Compound  Symmetry  Method  Atomic volume [Å³ per atom]
Lu4MnS7  Cm  r2SCAN meta-GGA  20.8
TiKAs  P4/nmm, No. 129  r2SCAN+rVV10  24.9
Pd₆RhMn  C2/m, No. 12  r2SCAN meta-GGA  14.8
Ru2PtGa3  Cmmm  MACE-MPA-0 (machine-learned potential)  14.2
Al₂MnS₂Se₂  P1, No. 1  SevenNet-l3i5 (machine-learned potential)  23.8
HgSnS₂  R3m, No. 160  DFT-LDA  24.5
Ni₇Hf₄Ge₆  Im3̄m, No. 229  r2SCAN meta-GGA  14.2
CuRh₂W  Pmmn, No. 59  r2SCAN meta-GGA  13.6
Nb₉Mo  P4/mmm, No. 123  r2SCAN meta-GGA  17.7
BiAg₃  P6₃/mmc, No. 194  r2SCAN meta-GGA  20.5
Al₂In₂ScN₅  R3m, No. 160  DFT (PBEsol)  13.2
InCr₂C  R3m, No. 160  HISS  11.9